MgRuAs2 (magnesium ruthenium arsenide) (space group R3m, No. 160) by rev-vdW-DF2 -> unit-cell volume (hexagonal axes) 281.3 Å³, number of atoms in the cell 12
Cu-Al compound Cu3Al (space group P63/mmc, No. 194) by PBEsol -> unit cell volume 95.69 Å³, number of atoms in the cell 8, volume per atom 11.96 Å³
Zr6PtSb2 (zirconium platinum antimonide) (space group P-62m, No. 189) by r2SCAN+SOC -> unit-cell volume 198.0 Å³, number of formula units Z 1
Tl3Sm3NpS8 (thallium samarium neptunium sulfide) (space group R-3m, No. 166) by r2SCAN+rVV10 -> cell volume (hexagonal axes) 1278 Å³, number of atoms in the cell 45
Ge2N2O (space group Cmc21, No. 36) by PBEsol -> unit cell volume (Z = 4) 277.0 Å³, volume per atom 13.85 Å³
Al2Se2Te (space group I41md, No. 109) by MS0 -> unit-cell volume 588.6 Å³, number of atoms in the cell 20
Au2WSiTe5 (space group P-1, No. 2) by r2SCAN+rVV10 -> volume of the unit cell (36 atoms) 1002 Å³, volume per atom 27.83 Å³
WRhCo2 (space group P4/mmm) by PBEsol -> volume of the unit cell (4 atoms) 48.88 Å³
WSSe (space group P3m1, No. 156) by PBE+D3(BJ) -> unit cell volume (12 atoms) 223.2 Å³
Pb2ZrTiO6 (space group P4mm) by PBEsol -> conventional cell volume 134.2 Å³, number of atoms in the cell 10, volume per atom 13.42 Å³
Pd5ZnI (space group P4/mmm) by r2SCAN -> cell volume (Z = 1) 121.2 Å³
VTaGe4 (vanadium tantalum germanide) (space group C2/m, No. 12) by BEEF-vdW -> unit cell volume 188.8 Å³, number of formula units Z 2, volume per atom 15.74 Å³
Si3As4 (space group P-43m) by SCAN -> unit cell volume 150.1 Å³, number of formula units Z 1
Hf5MnZn4 (space group P4/mmm) by r2SCAN -> cell volume 172.6 Å³, number of atoms in the cell 10, volume per atom 17.26 Å³
AlSBr (space group Pmn21, No. 31) by r2SCAN+D4 -> conventional cell volume (Z = 2) 154.8 Å³
Nb3CuB4 (niobium copper boride) (space group Pmmm, No. 47) by r2SCAN -> cell volume V 84.96 Å³, number of formula units Z 1, volume per atom 10.62 Å³